Calculated properties

At the TM level, AlB2-type chromium diboride shows a magnetic moment of 0.50 μB per atom. According to r2SCAN, ordered Ta0.5Nb0.5VO3 in #146 (spins antiparallel between neighbouring (0001) planes) has a magnetic moment of 0.20 μB per atom. According to r2SCAN, Ag6MoF12 in #148 has a magnetic moment of 0.00 μB per atom. At the r2SCAN+rVV10 level, GdBiSe3 in #160 shows a magnetic moment of 0.00 μB per atom.